V2Ga (Cmcm); DFT (r2SCAN); unscreened plasma frequency 3.11 eV; Fermi velocity v_F (rms) 2.79 ×10⁵ m/s; product of resistivity and mean free path 15.2 ×10⁻¹⁶ Ω m²; minimum plasma frequency 2.32 eV; largest principal value of ω_p 3.86 eV; ρ × λ (best axis) 10.1 ×10⁻¹⁶ Ω m²
MgAg6Zn12 (R-3m); DFT (r2SCAN); unscreened plasma frequency 6.02 eV; Fermi velocity v_F (rms) 10.1 ×10⁵ m/s; product of resistivity and mean free path 14.4 ×10⁻¹⁶ Ω m²; minimum plasma frequency 5.24 eV; largest principal value of ω_p 6.38 eV; ρ × λ (best axis) 13.3 ×10⁻¹⁶ Ω m²